Computed values

ordered MgTe0.25Se0.75 (#186); r²SCANh; theoretical smallest direct gap: 3.66 eV; theoretical electronic band gap E_g with SOC included: 3.48 eV; crystallographic density D_x: 3.43 g/cm³; energy relative to the most stable decomposition products: 11 meV atom⁻¹
NiCuAl2 (#123); PBE; density of states within about 0.2 eV of the Fermi energy: 0.243 states/eV per atom; mean carrier speed at the Fermi energy: 9.068 10⁵ m/s
TaMnBe (Amm2), double counting: fixed, kelvin: 600; PBEsol+DMFT at 600 K with a fixed double counting; share of the density of states projected onto magnetic ions at the poorer gap edge in dynamical mean-field theory (0 if there is no gap or a wide band sets it): 0.0 %; DMFT average long-lived local moment per Mn atom: 0.6 μ_B
ZrTiNi2Sn2 (#115); PBE; harmonic mean of the directional hole effective masses: 0.774 m_e
FePTe3 (#12), two-dimensional (2D) nanosheet, 2 layers; rVV10 (remark: doubtful); energy of cleavage: 0.48 J m-2
strontium oxide, slab model of the (001) surface, about 13 Å thick; PBEsol; IP: 3.64 eV
indium arsenide; HSE06; theoretical E_g: 0.48 eV [experimental value: band gap = 0.36 eV (cubic, 300 K)]
FeCrTeO6 (#102); r²SCAN+U; maximum on-site magnetic moment: 4.01 μ_B; volume magnetization μ_0M: 0.24 T; lowest energy among non-FM spin configurations, referenced to FM: -44 meV per magnetic atom
Mg2B (Pnma); PBEsol; crystallographic density D_x: 2.22 g/cm³; electronic density of states at the Fermi level N(E_F): 0.35 per eV per atom
Co2(CN2)3 (#167); r2SCAN (remark: without LO-TO splitting); top zone-centre optical mode: 2104 cm^-1
ThZrCo2Ge4 (#71); r2SCAN; cell volume per atom: 17.0 A^3/atom
GeSi2 (#156); PBEsol; lattice constant a: 3.902 angstrom; c lattice constant: 9.551 angstrom; crystallographic density D_x: 3.397 g/cm³; mean nearest-neighbour distance: 2.378 angstrom; closest contact distance among atoms other than hydrogen: 2.352 angstrom